{"formula": "intermetallic HfTi₄Ru₅", "sg": "#123", "xc": "r²SCAN", "unit cell volume [Å³]": 149.1, "number of atoms in the cell": 10}